Simulation summary

formula, symmetry, theory, remark, result
Ba4BiSbO, I4mm, r2SCAN+SOC, "The undoped crystal's own electrons and holes change the coefficient by 10 μV/K or more up to 10¹⁹ per cm³ at 900 K, and the second set's often at heavier doping and lower temperature too. Those values hang on the gap, and on giving electrons and holes the same relaxation time. r2SCAN usually makes a gap too narrow. HSE06 gives these bands a gap of 0.70 eV", undoped carriers of each sign (300 K) 1.1e+14 per cm³; undoped carriers of each sign (600 K) 7.7e+16 per cm³; undoped carriers of each sign (900 K) 1e+18 per cm³
Se2S, C2, r2SCAN+SOC, -, undoped carriers of each sign (900 K) 2.9e+16 per cm³
tetragonal CaGaN, "P4/nmm, no. 129", HSE06+SOC, -, undoped carriers of each sign (300 K) 3.2e+21 per cm³; undoped carriers of each sign (600 K) 3.2e+21 per cm³; undoped carriers of each sign (900 K) 3.2e+21 per cm³
Ba2YGaTe5, Cmc21, r2SCAN+SOC, "The undoped crystal's own electrons and holes change the coefficient by 10 μV/K or more up to 10¹⁸ per cm³ at 600 K and up to 10¹⁹ at 900 K, and the second set's often at heavier doping and lower temperature too. Those values, of which some even have their sign reversed, hang on the gap, and on giving electrons and holes the same relaxation time. r2SCAN usually makes a gap too narrow. HSE06 gives these bands a gap of 0.82 eV", undoped carriers of each sign (300 K) 4.8e+14 per cm³; undoped carriers of each sign (600 K) 2.1e+17 per cm³; undoped carriers of each sign (900 K) 2.3e+18 per cm³